Calculated properties

Compound & Symmetry & Theory & Remark & Net magnetic moment [μB/formula unit] \\
\hline
Fe2 O12 Si3 Sr3 & Ia-3d & r²SCAN & - & 0.00 \\
Ba1 Nb2 O6 Sr1 & Fm-3m & r²SCAN & - & 0.00 \\
Ca2 O4 V1 & Pbam & r²SCAN+U & the magnetic order is undecided & 1.00 \\
Ca4 Co1 O6 & R-3c & r²SCAN+U & - & 0.00 \\
Cu1 In2 Se4 & I-4 & r²SCAN+rVV10 & - & 0.00 \\
K3MnH5 & I4/mcm & r²SCAN+rVV10 & - & 0.00 \\
Sc2AlVO6 & R3 & r²SCAN+U & - & 0.00 \\
Co4 P3 Ta1 & Imm2 & r²SCAN & - & 0.00 \\
Al8 Fe4 Nb1 & I4/mmm & r²SCAN & the magnetic order is undecided & 6.5 \\
As1 O1 Y2 & R-3m & r²SCAN & - & 0.00 \\
As9 F1 & P-3 & r²SCAN+rVV10 & - & 0.00 \\
Fe1 Si3 & Cmmm & r²SCAN & the magnetic order is undecided & 0.00 \\
In1 Mo3 Te3 & P6_3/m & r²SCAN+rVV10 & - & 0.00 \\
Cs2 F4 Sr1 & Pbam & r²SCAN & - & 0.00 \\
TiTaRu4AlSi & R3m & HSE & - & 0.00 \\
Mo3 Rh5 Ti8 & Pm-3m & r²SCAN & - & 0.00 \\